Simulation summary

With DFT-r2SCAN, we obtain for MgZr₄InN₂ (space group P6̄m2) a hull distance of 49 meV atom⁻¹, a cohesive energy (E_coh) of 5.66 eV/atom, an electronic density of states at the Fermi level N(EF) of 0.52 per eV per atom, an unrenormalised electronic heat capacity coefficient of 9.84 mJ/(mol K²) and a calculated density of 6.20 g/cm³.

With DFT-r2SCAN, we obtain for Ca₃ZnIn (space group Cmcm) a hull distance of 54 meV atom⁻¹, a cohesive energy (E_coh) of 2.37 eV/atom, an electronic density of states at the Fermi level N(EF) of 0.58 per eV per atom, an unrenormalised electronic heat capacity coefficient of 6.80 mJ/(mol K²) and a calculated density of 3.35 g/cm³.

With DFT-r2SCAN, we obtain for CdInSiF₆ (space group C2) a hull distance of 53 meV atom⁻¹, a cohesive energy (E_coh) of 4.19 eV/atom, an electronic density of states at the Fermi level N(EF) of 0.05 per eV per atom, an unrenormalised electronic heat capacity coefficient of 1.17 mJ/(mol K²) and a calculated density of 4.84 g/cm³.

Calculations on LiTl₂CuSe₄ (space group I4̄) with r2SCAN+rVV10 yield a hull distance of 9 meV atom⁻¹, a cohesive energy (E_coh) of 3.15 eV/atom, an electronic density of states at the Fermi level N(EF) of 0.003 per eV per atom, an unrenormalised electronic heat capacity coefficient of 0.056 mJ/(mol K²), a calculated density of 6.36 g/cm³ and a spin-orbit-corrected formation energy per atom of -0.491 eV/atom.